Crystal & Symmetry & Theory & Magnetic moment [μB/atom] \\
\hline
CsMn$_2$AsPo & C2/m & r2SCAN+rVV10 & 0.0 \\
Sc$_2$Ni$_3$Si$_4$ & Cmce & DFT (PBE) & 0.0 \\